[r2SCAN+rVV10] NaHgScBr6 (P-31c, no. 163): hull distance = 34 meV per atom, atomization energy per atom = 3.08 eV atom⁻¹, D_calc = 4.67 g/cm^3, formation energy per atom including spin-orbit coupling = -1.410 eV atom⁻¹
[r2SCAN+rVV10] Cs2LaSb4O12Cl (R-3): weighted surface energy of the Wulff shape = 0.59 J/m2, fraction of the Wulff shape covered by the predominant {hkl} family = 51 %, flatness of the Wulff polyhedron = 2.82, equilibrium crystal shape (ECS) elongation = 1, sphericity of the equilibrium crystal shape = 0.79, 5 nm particle formation energy = -1.947 eV atom⁻¹
[r2SCAN+rVV10 with HSE06 band edges] CaFe2O4-type SrY2O4(100)/hexagonal WSe2(0001) heterostructure: VBO (SrY2O4 − WSe2) = -0.18 eV, CBO (SrY2O4 − WSe2) = 3.71 eV
[LAK] PNbO4 (C2/c, no. 15): calculated minimum direct energy gap = 2.721 eV